Simulation summary

SrYScTe4 in P2/m, monoclinic; r2SCAN+rVV10; field gradient Vzz (Sr): -1.71 ×10²¹ V/m²; field gradient's asymmetry (Sr): 0.68; quadrupole coupling size (Sr): 12.6 MHz; highest NQR line (Sr): 2.02 MHz; field gradient Vzz (Y): 1.40 ×10²¹ V/m²; field gradient's asymmetry (Y): 0.40
In2Po2O7 in Fd-3m; r2SCANh, of the electrons alone, at long wavelengths; birefringence: 0.000; refractive index: 2.431
MgCuAs in P4/nmm, tetragonal, substitutional lithium on the magnesium site; hybrid DFT (HSE06); transition level above valence band (0/-1): 0.00 eV; transition level below conduction band (0/-1): 0.23 eV
HoO(NO3) in Pcca, orthorhombic; r2SCAN+rVV10; hole density of states mass: 10 m_e; effective density of valence states at 300 K: 8e+20 per cm³; distance to the next valence band: 0.00 eV
Mg3TeO6 in R-3, rhombohedral, temperature: 300; Boltzmann equation in the hybrid HSE06; mean lattice thermal conductivity at 300 K by the Boltzmann equation in HSE06: 7.55 W/(m K); lattice thermal conductivity in its worst direction at 300 K by the Boltzmann equation in HSE06: 7.54 W/(m K); ratio of the best direction's lattice thermal conductivity to the worst's at 300 K by the Boltzmann equation in HSE06: 1.00; mean width of the phonons, as a share of their frequency, at 300 K by the Boltzmann equation in HSE06: 1.79 %; share of the lattice thermal conductivity that is tunnelling between modes at 300 K by the Boltzmann equation in HSE06: 8.22 %
MnCrZrO7 in P-3, trigonal; r2SCAN+U+rVV10; bulk modulus: 60 GPa
RbMg4Bi3 in P4/mmm, tetragonal; DD-RSH-CAM; theoretical smallest direct gap: 1.150 eV
SrRh in P63/mmc; DFT (r2SCAN); theoretical band gap: 0.00 eV
CoNi7Si8 in P-1, (01-2) surface, no spin; DFT (r2SCAN); work function: 4.62 eV
La2Pd3AuSb4 in P-4m2, tetragonal; DFT (r2SCAN); mean Bader basin volume (La): 23.8 Å³; mean Bader basin volume (Pd): 21.3 Å³; mean Bader basin volume (Au): 23.9 Å³; mean Bader basin volume (Sb): 24.7 Å³
Y5SnS4 in I4/m, tetragonal; r2SCAN+rVV10; formation energy: -2.00 eV per atom
C6N2Se2S2Cl2 in P21/c; r2SCAN+rVV10 shifted to the HSE06 gap; refractive index at long wavelengths: 3.10; electronic permittivity: 9.60; birefringence at long wavelengths: 1.503; birefringence at 589 nm: 1.318; onset of direct absorption at 1 per μm: 1.19 eV; theoretical onset above band gap: 0.11 eV